First-principles data

crystal  symmetry  method  remark  net magnetic moment [μB per formula unit]
AuCo5Sn6  No. 164  PBEsol  another spin order may be lower  2.52
Ba3RuNiO7  No. 107  PBE+U  another spin order may be lower  3.50